Calculated properties

Crystal, Method, Remark, Electronic dielectric constant, Static dielectric constant
a-Al0.74Si0.18B0.08O0.897N0.462, r²SCAN+rVV10, a learned potential made the glass, 3.15, 8.30
amorphous 39.9Al2O3–32.2SiO2–28MgO (mol%), r²SCAN+rVV10, a learned potential made the glass, 2.64, 7.89
amorphous 78.4SnO2–18.6MgO–3.1Ga2O3 (mol%), r²SCAN+rVV10, a learned potential made the glass, 4.05, 13.7
amorphous B69N31 at 2.935 g/cm³, r²SCAN+rVV10, a learned potential made the glass, 10.3, 16.3
amorphous 61.5SiO2–19.2B2O3–9Al2O3–10.3SrO (mol%), r²SCAN+rVV10, a learned potential made the glass, 2.31, 4.88